Calculated properties

Within r2SCAN meta-GGA, Sr23CdSi8O40 (P4) is found to have a unit cell volume of 1048 Å³, a number of formula units Z of 1 and a volume per atom of 14.55 Å³.